Simulation summary

HSE06+SOC predicts that trigonal Li3LaBi2 (No. 164) has an undoped Seebeck coefficient at 300 K of -20 μV K⁻¹, an undoped Seebeck coefficient at 600 K of -17 μV K⁻¹ and an undoped Seebeck coefficient at 900 K of -10 μV K⁻¹. r2SCAN+SOC gives tetragonal Pt5GaP (No. 123) (remark: The undoped crystal's own electrons and holes change the coefficient by 10 μV/K or more up to 10²⁰ per cm³ at 300 K, up to 10²¹ at 600 K and up to 10²¹ at 900 K, and the second set's often at heavier doping and lower temperature too. Those values, of which some even have their sign reversed, hang on the overlap, and on giving electrons and holes the same relaxation time. r2SCAN can close a real gap. HSE06 gives these bands no gap) an undoped Seebeck coefficient at 300 K of 0 μV K⁻¹, an undoped Seebeck coefficient at 600 K of 0 μV K⁻¹ and an undoped Seebeck coefficient at 900 K of -3 μV K⁻¹. HSE06+SOC gives orthorhombic MgGe2Se3 (No. 71) an intrinsic a-axis thermopower at 600 K of 43 μV K⁻¹, an intrinsic a-axis thermopower at 900 K of 81 μV K⁻¹, a Seebeck coefficient along b at zero doping and T = 600 K of -116 μV K⁻¹, a Seebeck coefficient along b at zero doping and T = 900 K of -98 μV K⁻¹, a c-axis Seebeck coefficient α_c (undoped, T = 600 K) of 229 μV K⁻¹ and a c-axis Seebeck coefficient α_c (undoped, T = 900 K) of 110 μV K⁻¹. r2SCAN+SOC predicts that tetragonal Ti2GeO6 (No. 136) has an intrinsic a-axis thermopower at 900 K of 394 μV K⁻¹ and a c-axis Seebeck coefficient α_c (undoped, T = 900 K) of -635 μV K⁻¹. r2SCAN+SOC gives orthorhombic ordered Sn0.25Ge0.75Te (No. 31) (remark: The undoped crystal's own electrons and holes change the coefficient by 10 μV/K or more up to 10¹⁸ per cm³ at 600 K and up to 10¹⁹ at 900 K, and the second set's often at heavier doping and lower temperature too. Those values hang on the gap, and on giving electrons and holes the same relaxation time. r2SCAN usually makes a gap too narrow. HSE06 gives these bands a gap of 0.64 eV) an undoped Seebeck coefficient at 300 K of 330 μV K⁻¹, an undoped Seebeck coefficient at 600 K of 201 μV K⁻¹ and an undoped Seebeck coefficient at 900 K of 127 μV K⁻¹. r2SCAN+SOC predicts that rhombohedral zirconium diselenide (No. 166) (remark: The undoped crystal's own electrons and holes change the coefficient by 10 μV/K or more up to 10¹⁹ per cm³ at 600 K and up to 10¹⁹ at 900 K, and the second set's often at heavier doping and lower temperature too. Those values, of which some even have their sign reversed, hang on the gap, and on giving electrons and holes the same relaxation time. r2SCAN usually makes a gap too narrow. HSE06 gives these bands a gap of 0.71 eV) has an undoped Seebeck coefficient at 300 K of 53 μV K⁻¹, an undoped Seebeck coefficient at 600 K of -23 μV K⁻¹ and an undoped Seebeck coefficient at 900 K of -40 μV K⁻¹. r2SCAN+SOC predicts that cubic LaPdBi (No. 216) (remark: The undoped crystal's own electrons and holes change the coefficient by 10 μV/K or more up to 10¹⁸ per cm³ at 300 K, up to 10¹⁹ at 600 K and up to 10²⁰ at 900 K, and the second set's often at heavier doping and lower temperature too. Those values, of which some even have their sign reversed, hang on the gap, and on giving electrons and holes the same relaxation time. HSE06 gives these bands a gap of 0.24 eV) has an undoped Seebeck coefficient at 300 K of 89 μV K⁻¹, an undoped Seebeck coefficient at 600 K of 17 μV K⁻¹ and an undoped Seebeck coefficient at 900 K of -9 μV K⁻¹. r2SCAN+SOC gives monoclinic BaSn2O3 (No. 15) an intrinsic Seebeck coefficient along the direction of highest electrical conductivity at 900 K of 502 μV K⁻¹, an intrinsic thermopower along the second most conductive direction at 900 K of -628 μV K⁻¹ and a Seebeck coeff. (intrinsic, 3rd most conductive direction, 900 K) of -164 μV K⁻¹. r2SCAN+SOC gives monoclinic SbS2 (No. 12) an undoped Seebeck coefficient at 900 K of 41 μV K⁻¹. r2SCAN+SOC predicts that rhombohedral Mg3In2Se6 (No. 146) has an undoped Seebeck coefficient at 900 K of -664 μV K⁻¹. r2SCAN+SOC gives CaSnSeS (Pmm2) (remark: The undoped crystal's own electrons and holes change the coefficient by 10 μV/K or more up to 10¹⁸ per cm³ at 300 K, up to 10¹⁹ at 600 K and up to 10¹⁹ at 900 K, and the second set's often at heavier doping and lower temperature too. Those values hang on the gap, and on giving electrons and holes the same relaxation time. r2SCAN usually makes a gap too narrow. HSE06 gives these bands a gap of 0.13 eV) a c-axis Seebeck coefficient α_c (undoped, T = 300 K) of -63 μV K⁻¹, a c-axis Seebeck coefficient α_c (undoped, T = 600 K) of -34 μV K⁻¹ and a c-axis Seebeck coefficient α_c (undoped, T = 900 K) of -37 μV K⁻¹. HSE06+SOC gives rhombohedral CdIn4P4S (No. 160) an intrinsic a-axis thermopower at 900 K of -457 μV K⁻¹ and a c-axis Seebeck coefficient α_c (undoped, T = 900 K) of -762 μV K⁻¹. r2SCAN+SOC gives tetragonal ordered AlSb0.5As0.5 (No. 115) (remark: The undoped crystal's own electrons and holes change the coefficient by 10 μV/K or more up to 10¹⁸ per cm³ at 900 K, and the second set's often at heavier doping and lower temperature too. Those values hang on the gap, and on giving electrons and holes the same relaxation time. r2SCAN usually makes a gap too narrow. HSE06 gives these bands a gap of 1.14 eV) an undoped Seebeck coefficient at 600 K of -243 μV K⁻¹ and an undoped Seebeck coefficient at 900 K of -152 μV K⁻¹. HSE06+SOC predicts that Ag2Ga2Te3Se (C2) has an undoped Seebeck coefficient at 600 K of -605 μV K⁻¹ and an undoped Seebeck coefficient at 900 K of -407 μV K⁻¹. HSE06+SOC gives tetragonal BeCdSn2As4 (No. 121) an undoped Seebeck coefficient at 300 K of -564 μV K⁻¹, an undoped Seebeck coefficient at 600 K of -335 μV K⁻¹ and an undoped Seebeck coefficient at 900 K of -233 μV K⁻¹. r2SCAN+SOC gives orthorhombic Cu2HgSnTe2S2 (No. 42) (remark: The undoped crystal's own electrons and holes change the coefficient by 10 μV/K or more up to 10²⁰ per cm³ at 300 K, up to 10²⁰ at 600 K and up to 10²¹ at 900 K, and the second set's often at heavier doping and lower temperature too. Those values, of which some even have their sign reversed, hang on the overlap, and on giving electrons and holes the same relaxation time. r2SCAN can close a real gap. HSE06 gives these bands a gap of 0.23 eV) a c-axis Seebeck coefficient α_c (undoped, T = 300 K) of 12 μV K⁻¹, a c-axis Seebeck coefficient α_c (undoped, T = 600 K) of -10 μV K⁻¹ and a c-axis Seebeck coefficient α_c (undoped, T = 900 K) of -33 μV K⁻¹. r2SCAN+SOC predicts that hafnium indium carbide MAX phase (remark: The undoped crystal's own electrons and holes change the coefficient by 10 μV/K or more up to 10²¹ per cm³ at 300 K, up to 10²¹ at 600 K and up to 10²¹ at 900 K, and the second set's often at heavier doping and lower temperature too. Those values hang on the overlap, and on giving electrons and holes the same relaxation time. r2SCAN can close a real gap) has an undoped Seebeck coefficient at 300 K of 1 μV K⁻¹, an undoped Seebeck coefficient at 600 K of 4 μV K⁻¹ and an undoped Seebeck coefficient at 900 K of 7 μV K⁻¹. r2SCAN+SOC predicts that RhPS4 (P-1) (remark: The undoped crystal's own electrons and holes change the coefficient by 10 μV/K or more up to 10¹⁸ per cm³ at 900 K, and the second set's often at heavier doping and lower temperature too. Those values hang on the gap, and on giving electrons and holes the same relaxation time. r2SCAN usually makes a gap too narrow. HSE06 gives these bands a gap of 2.11 eV) has an intrinsic Seebeck coefficient along the direction of highest electrical conductivity at 900 K of 362 μV K⁻¹, an intrinsic thermopower along the second most conductive direction at 900 K of -659 μV K⁻¹ and a Seebeck coeff. (intrinsic, 3rd most conductive direction, 900 K) of -484 μV K⁻¹. r2SCAN+SOC predicts that orthorhombic Li7Ge2 (No. 65) (remark: The undoped crystal's own electrons and holes change the coefficient by 10 μV/K or more up to 10²¹ per cm³ at 300 K, up to 10²¹ at 600 K and up to 10²¹ at 900 K, and the second set's often at heavier doping and lower temperature too. Those values, of which some even have their sign reversed, hang on the overlap, and on giving electrons and holes the same relaxation time. r2SCAN can close a real gap. HSE06 gives these bands no gap) has an undoped Seebeck coefficient at 300 K of -5 μV K⁻¹, an undoped Seebeck coefficient at 600 K of -9 μV K⁻¹ and an undoped Seebeck coefficient at 900 K of -11 μV K⁻¹. r2SCAN+SOC gives α-Na2PtO3 (C2/c) an intrinsic Seebeck coefficient along the direction of highest electrical conductivity at 900 K of -238 μV K⁻¹, an intrinsic thermopower along the second most conductive direction at 900 K of -50 μV K⁻¹ and a Seebeck coeff. (intrinsic, 3rd most conductive direction, 900 K) of -932 μV K⁻¹. HSE06+SOC gives orthorhombic Bi2OS2 (No. 36) an intrinsic a-axis thermopower at 900 K of -386 μV K⁻¹, a Seebeck coefficient along b at zero doping and T = 900 K of -204 μV K⁻¹ and a c-axis Seebeck coefficient α_c (undoped, T = 900 K) of 252 μV K⁻¹. r2SCAN+SOC gives tetragonal In2Te2Se (No. 109) an undoped Seebeck coefficient at 900 K of 69 μV K⁻¹. HSE06+SOC gives Li2Si (R-3m) an intrinsic a-axis thermopower at 300 K of -2 μV K⁻¹, an intrinsic a-axis thermopower at 600 K of -5 μV K⁻¹, an intrinsic a-axis thermopower at 900 K of -7 μV K⁻¹, a c-axis Seebeck coefficient α_c (undoped, T = 300 K) of -4 μV K⁻¹, a c-axis Seebeck coefficient α_c (undoped, T = 600 K) of -9 μV K⁻¹ and a c-axis Seebeck coefficient α_c (undoped, T = 900 K) of -14 μV K⁻¹. r2SCAN+SOC predicts that tetragonal Hf2ZrPd4Sb4 (No. 121) (remark: The undoped crystal's own electrons and holes change the coefficient by 10 μV/K or more up to 10¹⁹ per cm³ at 900 K, and the second set's often at heavier doping and lower temperature too. Those values hang on the gap, and on giving electrons and holes the same relaxation time. HSE06 gives these bands a gap of 0.93 eV) has an intrinsic a-axis thermopower at 600 K of 151 μV K⁻¹, an intrinsic a-axis thermopower at 900 K of 65 μV K⁻¹, a c-axis Seebeck coefficient α_c (undoped, T = 600 K) of -141 μV K⁻¹ and a c-axis Seebeck coefficient α_c (undoped, T = 900 K) of -96 μV K⁻¹.